Compound, Symmetry, Functional, Result
Fe4O8H3, P1, r²SCAN+U, cell volume (Z = 1) 148.9 Å³
In4AuNi2, R-3m, PET-OMat-S (machine-learned potential), cell volume (hexagonal axes) 428.3 Å³; number of atoms in the cell 21
tantalum oxytribromide (TaOBr3), P21/m, r²SCAN+rVV10, cell volume 283.2 Å³; number of atoms in the cell 10; volume per atom 28.32 Å³
wurtzite magnesium sulfide, P63mc, DFT-r2SCAN, cell volume (4 atoms) 90.76 Å³
YLu2AlN4, R3m, DFT-PBE, cell volume (hexagonal axes) 301.6 Å³; number of atoms in the cell 24
Ta2InScO8, P2, MACE-MPA-0+D3(BJ) (machine-learned potential), cell volume 144.4 Å³; number of formula units Z 1
NiRh3Mg4, R-3m, DFT-r2SCAN, cell volume (hexagonal axes) 347.5 Å³; number of atoms in the cell 24
NbSiC2, P63mc, DFT-PBEsol, cell volume (8 atoms) 97.14 Å³
Mg4Ag4Bi3Sb, I4mm, HISS, cell volume (Z = 2) 558.7 Å³; volume per atom 23.28 Å³
Al2Pd, Fm-3m, DFT-PBE, cell volume 210.0 Å³; number of atoms in the cell 12; volume per atom 17.50 Å³
In2PSb, Pmm2, DFT-PBE, cell volume (16 atoms) 498.5 Å³
Ag2ZrAl, P4mm, DFT-r2SCAN, cell volume 72.20 Å³; number of formula units Z 1